First-principles data

Compound; Symmetry; Method; ΔH_mix relative to HgIn2Se4 (I-4) and HgAl2Se4 (I-4) [meV/atom]
HgAlInSe4; C2; PW91; 1.879